First-principles data

When LiLuRh2 (space group Fm-3m) is calculated with DFT-PBEsol, the unit cell volume (Z = 4) is 243.8 Å³.
We ran HSE06+D3(BJ) on Se (space group P42/mnm) (remark: doubtful: the k-mesh, or the interpolation on it, may be too coarse) and found that its unit cell volume is 93.08 Å³ and its number of atoms in the cell is 4.
We ran PET-MAD-S 1.6 (machine-learned potential) on HfZrTa2S8 (space group P422) and found that its unit cell volume is 237.8 Å³, its number of atoms in the cell is 12 and its volume per atom is 19.81 Å³.
When Cu3As (space group Pm-3m) is calculated with DFT-PBEsol, the unit cell volume (4 atoms) is 50.62 Å³.
We ran rev-vdW-DF2 on InSbTe3 (space group Cmc2_1) and found that its unit cell volume is 651.6 Å³ and its number of atoms in the cell is 20.
When Sc6RuTe2 (space group P-62m) is calculated with MS-B86bl, the unit cell volume (9 atoms) is 201.7 Å³.
We ran hybrid DFT (HSE06) on LiAg3ZrSe4 (space group P-43m) and found that its unit cell volume is 241.5 Å³ and its number of atoms in the cell is 9.
When CuCo2Ge2 (space group Pmma) is calculated with DFT-PBE, the unit cell volume (10 atoms) is 129.7 Å³.